Simulation summary

ordered Rb1.5Li0.5MgCl4 (P-3m1) was studied in r²SCAN+rVV10 shifted to the HSE06 gap, where its onset of direct absorption at 1 per μm equals 6.57 eV, its theoretical onset above band gap equals 0.17 eV, its onset of direct absorption at 10 per μm equals 7.30 eV, its direct absorption at 589 nm equals 0.00 per μm and its efficiency of an ideal solar cell 0.5 μm thick by direct absorption equals 0.0 %.